With r²SCAN+rVV10, we obtain for NaCl-type holmium bismuthide a strongest Raman line efficiency of 0 ×10⁻⁹ per cm per sr and a total Raman efficiency of 0 ×10⁻⁹ per cm per sr.